First-principles data

DFT-r2SCAN gives ErPt (Cmcm, no. 63) a cell volume V (8 atoms) of 170.1 Å³.
MS2 gives CdMgSe2 (P4/mmm, no. 123) a cell volume V of 86.59 Å³, a number of formula units Z of 1 and a volume per atom of 21.65 Å³.
DFT-r2SCAN predicts that Cu2Ni (Cmcm) has a cell volume V (12 atoms) of 132.4 Å³.
PBE+D4 gives AuSe3 (P4/mmm, no. 123) a cell volume V (Z = 1) of 86.23 Å³ and a volume per atom of 21.56 Å³.